Calculated properties

Within r2SCAN+rVV10, Fm-3m NaI(100) on P212121 BaSiO3(001) is found to have a W_sep of 0.508 J/m², a closest atomic contact across the interface of 2.30 angstrom and an interface dipole potential of 1.47 eV.
a Ca₃SnO(100)/OsSb₂(101) stack was studied in r2SCAN+rVV10, where its W_sep equals 1.20 J/m², its closest atomic contact across the interface equals 2.15 angstrom and its interface dipole potential equals -2.79 eV.
a ZrSe₃(001)/Ba₂ZnBi₂(011) stack was studied in r2SCAN+rVV10, where its W_sep equals 1.01 J/m², its closest atomic contact across the interface equals 2.58 angstrom and its interface dipole potential equals 1.19 eV.
Within r2SCAN+rVV10, Fd-3m LaNi2(110) on Fd-3m La2Hf2O7(110) (remark: this method failed a lab check: work of separation) is found to have a W_sep of 1.52 J/m².